Computed values

Crystal	Space group	Method	Result
In1 La1 O6 Te1	No. 163	DFT-r2SCAN	highest infrared-active longitudinal optical mode frequency 708 cm^-1
Cr2 Ir3 Pd3	No. 69	PET-OMat-S (machine-learned potential)	average volume per atom 14 A^3/atom